1. Hf6O in R-3, No. 148: Ziman's formula (on r2SCAN's electron-phonon coupling, with PBEsol's spin-orbit correction) temperature coefficient of the phonon-limited resistivity at 300 K 0.351 % per K